Calculated properties

At the HSE06 with r2SCAN's spin-orbit shift level, CaFI on PtSe2 shows a computed band gap Eg of PtSe₂ of 1.74 eV and a computed band gap Eg of CaFI of 5.25 eV. According to r2SCAN, CCoCuY₂ (No. 123) has a Vzz at the Cu nucleus of -0.29 ×10²¹ V/m², an EFG asymmetry parameter η at the Cu site of 0.00, a Cu NQCC (absolute value) of 1.53 MHz, a highest-frequency Cu NQR line of 0.767 MHz, a Vzz at the C nucleus of -2.85 ×10²¹ V/m² and an EFG asymmetry parameter η at the C site of 0.00. According to r2SCAN+rVV10, amorphous Si59Mg41 oxide (remark: a learned potential made the glass) has a Cahill–Pohl κ_min at 300 K of 1.2 W/m·K, a Cahill–Pohl κ_min in the high-temperature limit of 1.4 W/m·K, a longitudinal sound velocity vl of 6.47 km s⁻¹ and a S-wave velocity of 3.63 km s⁻¹. According to HSE06, R-13B1 (No. 14) has a computed electronic band gap of 6.5 eV. According to r2SCAN, a neutral Si vacancy (VSi) in SiTiY (No. 129) (Si-rich limit) has a formation energy without structural relaxation of 3.38 eV and a net magnetic moment change Δμ of -0.8 Bohr magnetons. At the r2SCAN level, Ag₅Ba₂Zn₄ (No. 12) shows a hyperbolic bandwidth of 0.00 eV and an average interband ε₂ between 800 and 2500 nm of 42. According to HSE06, interstitial Ni in amorphous HfSiO4 (mean over sites) (remark: this method failed its lab check; a learned potential made the glass) has an effective on-site correlation energy U at charge +1 of 1.64 eV. According to B3LYP, Nb2SnC MAX phase (P63/mmc) has a stiffness matrix element C33 of 250 GPa, a stiffness matrix element C44 of 106 GPa and a stiffness matrix element C66 of 77.9 GPa.